Task: estimate the r²SCAN with independent particles and HSE06's gap, at long wavelengths result for orthorhombic zirconium(IV) nitride.
Answer: independent-particle birefringence Δn in the long-wavelength limit 0.143 and n(0) (IPA) 2.96
As measured, Zr3N4 (phase not stated) has a refractive index of 3.2.

Q: What does r²SCAN+U with independent particles and r²SCAN+U's gap, at long wavelengths give for Ta2V4O9 [P-3c1]?
A: The independent-particle birefringence Δn in the long-wavelength limit is 0.123 and the n(0) (IPA) is 2.56.

Task: estimate the r²SCAN+rVV10 with independent particles and HSE06's gap, at long wavelengths result for CdBeTe2 [P-4m2].
Answer: independent-particle birefringence Δn in the long-wavelength limit 0.071 and n(0) (IPA) 2.67

Q: What does r²SCAN+U with independent particles and r²SCAN+U's gap, at long wavelengths give for Mg3Cr2O7 [Cmc21]?
A: The independent-particle birefringence Δn in the long-wavelength limit is 0.316 and the n(0) (IPA) is 2.69.